DFT results

non-crystalline 81SiO₂·12.5Li₂O·6.5Y₂O₃ | r²SCAN+rVV10 (remark: a learned potential made the glass) | electronic contribution to the dielectric constant 2.46 | ε(0) 6.22
amorphous Si58B33Ti9 oxide | r²SCAN+rVV10 (remark: a learned potential made the glass) | electronic contribution to the dielectric constant 2.30 | ε(0) 4.12
non-crystalline Ge₃₀Sb₈Te₂₇Se₃₅ | r²SCAN+rVV10 (remark: a learned potential made the glass) | electronic contribution to the dielectric constant 10.6 | ε(0) 20.2
non-crystalline 87.6SiO₂·12.4P₂O₅ | r²SCAN+rVV10 (remark: a learned potential made the glass) | electronic contribution to the dielectric constant 2.22 | ε(0) 4.32